SOGGA run on (100)-oriented Sr2CoOsO6 surface in I4/m, 8.2 Å film (remark: doubtful) finished: work function φ = 4.43 eV